{"compound": "La2GaN3", "space_group": "C2/c", "system": "O-on-N substitution, 8f site at (0.17, 0.32, 0.37), in equilibrium with the host's decomposition products", "method": "r2SCAN with HSE06 band edges", "defect formation energy of the -1 charge state for EF at the valence band edge [eV]": 3.77}
{"compound": "CuNiSbS3", "space_group": "P212121", "system": "Cu on Ni's site, in the growth that favours it most", "method": "r2SCAN with HSE06 band edges", "remark": "further charges may be stable", "defect formation energy of the 0 charge state for EF at the valence band edge [eV]": 0.41, "defect formation energy of the -1 charge state for EF at the valence band edge [eV]": 1.41}
{"compound": "Ba4Hf3O10", "space_group": "I4/mmm", "system": "Ba self-interstitial, optimal growth conditions for forming the defect", "method": "r2SCAN with HSE06 band edges", "defect formation energy of the 0 charge state for EF at the valence band edge [eV]": 6.32}
{"compound": "ordered Hf0.5Ti0.5O2", "space_group": "I-4m2", "system": "missing Hf atom, optimal growth conditions for forming the defect", "method": "r2SCAN with HSE06 band edges", "remark": "further charges may be stable; By its imaginary polar vibration the perfect crystal would distort at 0 K, and these numbers are for the undistorted form", "defect formation energy of the +2 charge state for EF at the valence band edge [eV]": 4.83, "defect formation energy of the +1 charge state for EF at the valence band edge [eV]": 5.64, "defect formation energy of the 0 charge state for EF at the valence band edge [eV]": 6.88, "defect formation energy of the -1 charge state for EF at the valence band edge [eV]": 8.33, "defect formation energy of the -2 charge state for EF at the valence band edge [eV]": 9.83, "defect formation energy of the -4 charge state for EF at the valence band edge [eV]": 11.49}
{"compound": "cubic trihafnium tetranitride", "space_group": "I-43d", "system": "Ce-on-Hf substitution, equilibrated with the crystal's decomposition phases", "method": "r2SCAN with HSE06 band edges", "defect formation energy of the 0 charge state for EF at the valence band edge [eV]": 2.24, "defect formation energy of the -1 charge state for EF at the valence band edge [eV]": 4.20, "defect formation energy of the -2 charge state for EF at the valence band edge [eV]": 7.11}
{"compound": "4H-SiC", "space_group": "P63mc", "system": "Li on C's site, site 2a at 0 0 0.19, in the growth that favours it most", "method": "r2SCAN with HSE06 band edges", "remark": "further charges may be stable", "defect formation energy of the +3 charge state for EF at the valence band edge [eV]": 1.39, "defect formation energy of the +2 charge state for EF at the valence band edge [eV]": 2.73, "defect formation energy of the +1 charge state for EF at the valence band edge [eV]": 4.34, "defect formation energy of the 0 charge state for EF at the valence band edge [eV]": 6.43, "defect formation energy of the -1 charge state for EF at the valence band edge [eV]": 8.70, "defect formation energy of the -2 charge state for EF at the valence band edge [eV]": 12.45}
{"compound": "BaAl4O7", "space_group": "Pmn21", "system": "Al self-interstitial, optimal growth conditions for forming the defect", "method": "r2SCAN with HSE06 band edges", "remark": "further charges may be stable", "defect formation energy of the +3 charge state for EF at the valence band edge [eV]": -8.98, "defect formation energy of the +2 charge state for EF at the valence band edge [eV]": -6.21, "defect formation energy of the +1 charge state for EF at the valence band edge [eV]": -1.89, "defect formation energy of the 0 charge state for EF at the valence band edge [eV]": 4.12}
{"compound": "NaLuS2", "space_group": "R-3m", "system": "interstitial S, in the growth that favours it most", "method": "r2SCAN with HSE06 band edges", "defect formation energy of the +2 charge state for EF at the valence band edge [eV]": 1.08, "defect formation energy of the +1 charge state for EF at the valence band edge [eV]": 1.24, "defect formation energy of the 0 charge state for EF at the valence band edge [eV]": 1.74, "defect formation energy of the -1 charge state for EF at the valence band edge [eV]": 5.40, "defect formation energy of the -2 charge state for EF at the valence band edge [eV]": 7.96}